Simulation summary

tetragonal YAg2Al2 (I4/mmm) by DFT-r2SCAN => volume of the conventional unit cell (Z = 2) 200.0 Å³
monoclinic Ba3SrC8 (C2) by DFT (LDA) => unit cell volume (24 atoms) 504.5 Å³, volume per atom 21.02 Å³
trigonal diindium selenide (In2Se) (P-3m1) by r2SCAN+rVV10 => volume of the conventional unit cell (Z = 1) 79.98 Å³
tetragonal Yb4Ni8Sn3Pb (P4/mmm) by DFT-r2SCAN (remark: doubtful) => cell volume V (16 atoms) 273.2 Å³, volume per atom 17.08 Å³
orthorhombic YAg (Cmcm) by PET-MAD-S 1.6 (machine-learned potential) => unit cell volume (Z = 4) 197.8 Å³
rhombohedral LaY3O6 (R3) by DFT-PBEsol => unit cell volume (hexagonal axes) 446.3 Å³, number of formula units Z 3, volume per atom 14.88 Å³
TiMo3W2PtAl (Pm) by MACE-MPA-0 (machine-learned potential) => unit cell volume 125.5 Å³, number of atoms in the cell 8
tetragonal TiTa2NbFe8Sn4 (P4/mmm) by DFT-r2SCAN => unit cell volume (Z = 1) 234.6 Å³, volume per atom 14.66 Å³
monoclinic Ti3Ta2Ru5 (P2/m) by MACE-MPA-0 (machine-learned potential) => conventional cell volume (Z = 1) 150.3 Å³
orthorhombic YZrSi2 (Amm2) by DFT-r2SCAN => volume of the unit cell (Z = 2) 156.3 Å³, volume per atom 19.54 Å³
tetragonal Mo2RhNi (P4/mmm) by rMS-RPBEl => unit cell volume 54.91 Å³, number of formula units Z 1
LaAu (Cmcm) by PET-OMat-S (machine-learned potential) => cell volume 223.5 Å³, number of atoms in the cell 8